compound; space group; case; method; remark; result
Cd2AsI; I-42d; -; r2SCAN meta-GGA; -; me* 0.11 m₀
Nb2Te3; P2_1/m, #11; -; r2SCAN meta-GGA; -; "4d orbital population per Nb atom (occupied states) 4.4; DOS-weighted average of E − EF over occupied Nb 4d states -2.32 eV; 5s orbital population per Te atom (occupied states) 1.7; DOS-weighted average of E − EF over occupied Te 5s states -11.69 eV; 5p orbital population per Te atom (occupied states) 4.2; DOS-weighted average of E − EF over occupied Te 5p states -3.42 eV"
Sc4TiVPd6; C2/m, #12; -; DFT (PBEsol); -; min. optical phonon freq. at Γ (imag. as negative) -52.16 1/cm
LuHgIn; P-62m, #189; -; Meep, on r2SCAN; -; "wire-grid polarizer extinction ratio at 365 nm 31.8 dB; wire-grid transmittance T at λ = 365 nm 70 %"
Hf2GaSb3; P-4m2, #115; -; PBEsol + spin-orbit coupling; -; ρ(300 K) 34.0 μΩ·cm
VCu2Zn3; P4/mmm, #123; -; r2SCAN meta-GGA; -; "principal EFG component Vzz at the V site 0.14 ×10²¹ V/m²; asymmetry parameter of the electric field gradient at V 0.00; V quadrupolar coupling constant CQ (absolute value) 0.176 MHz; frequency of the uppermost V NQR line 0.038 MHz; principal EFG component Vzz at the Cu site 1.82 ×10²¹ V/m²; asymmetry parameter of the electric field gradient at Cu 0.00"
IrAsTe; Pca21; -2.25% uniaxial strain along [010]; HSE06 hybrid DFT; -; "theoretical direct gap Eg,dir 1.829 eV; median optical excitation energy 4.665 eV; energy difference ΔE with respect to the unstrained lattice 10.10 meV atom⁻¹; uniaxial stress (tension positive) -7.404 GPa"
MgMnAu2; P4/mmm, #123; -; r2SCAN meta-GGA; -; "3d orbital population per Mn atom (occupied states) 5.5; DOS-weighted average of E − EF over occupied Mn 3d states -3.50 eV; 5d orbital population per Au atom (occupied states) 9.8; DOS-weighted average of E − EF over occupied Au 5d states -5.11 eV"
Na3LiZr2O6; C2/m, #12; -; r2SCAN meta-GGA; -; "mean atoms-in-molecules (AIM) basin volume for Na 8.0 Å³; mean atoms-in-molecules (AIM) basin volume for Li 3.4 Å³; mean atoms-in-molecules (AIM) basin volume for Zr 10.1 Å³; mean atoms-in-molecules (AIM) basin volume for O 15.9 Å³"
amorphous zirconium titanium gallium aluminum oxide (Zr0.48Ti0.21Ga0.16Al0.15O1.845); -; -; r2SCAN+rVV10; a learned potential made the glass; "mass density (ρ) 4.833 g/cm³; tensile modulus 138.174 GPa; average cation coordination number 5.745; mean bond length 2.025 Å; per-atom formation energy -3.279 eV atom⁻¹"
KTP-type RbTiO(PO4); -; O_i defect; r2SCAN with HSE06 band edges; -; "number of unpaired electrons (q = +3) 1; number of unpaired electrons (q = +2) 2; number of unpaired electrons (q = +1) 1; number of unpaired electrons (q = 0) 0.00; number of unpaired electrons (q = -2) 0.00"
monolayer LaOBr stacked on monolayer PdS2; -; -; HSE06 with r2SCAN's spin-orbit shift; -; "theoretical Eg(PdS2) 2.21 eV; theoretical Eg(LaOBr) 5.54 eV"
BaSr2Ca6; P42/mnm; -; r2SCAN meta-GGA; -; "5d-projected local density of states at the Fermi level per eV per barium atom 1.53; 4d-projected local density of states at the Fermi level per eV per strontium atom 1.18; 3d-projected local density of states at the Fermi level per eV per calcium atom 0.74"
CaNi2O4; I4_1/amd, #141; -; HSE06 hybrid DFT; -; size of the largest magnetic moment inside any nickel atomic sphere 0.92 μ_B
MoTeSe; R3m, #160; -; r2SCAN+rVV10; -; theoretical minimum vertical band gap in the presence of SOC 1.24 eV
ZrV2Ga4; I4/mmm, #139; -; r2SCAN meta-GGA; -; "4p orbital population per Ga atom (occupied states) 2.3; DOS-weighted average of E − EF over occupied Ga 4p states -3.73 eV"